At the DFT (PBEsol) level, rorisite (CaFCl) (P4/nmm) shows a wavenumber of the lowest-lying optical phonon at the Brillouin zone centre (negative if imaginary) of 140.6 cm⁻¹, a lattice thermal conductivity at 300 K, averaged over x, y and z of 3.425 W m-1 K-1, an in-plane (⊥ c) lattice thermal conductivity at 300 K of 4.110 W m-1 K-1, a κ$_L$,c(300 K) of 2.055 W m-1 K-1 and a mean κ$_{lat}$ of the monoisotopic crystal at T = 300 K of 3.463 W m-1 K-1.
According to DFT (PBE), YZrSi$_2$ (P2$_1$/m) has a V/N of 19.6 A^3/atom.
According to r2SCAN+U, Ba$_2$NiUO$_6$ (Fm-3m) has a theoretical density of 7.61 g/cm3.
At the r2SCAN+U level, Rb$_4$ScCr$_2$F$_{12}$ (I4$_1$md) shows a maximum altermagnetic splitting ΔE$_{max}$ of 0.23 eV, an average altermagnetic spin splitting of 0.088 eV and an energy of the lowest non-altermagnetic order relative to the lowest altermagnetic order of 5.7 meV per magnetic atom.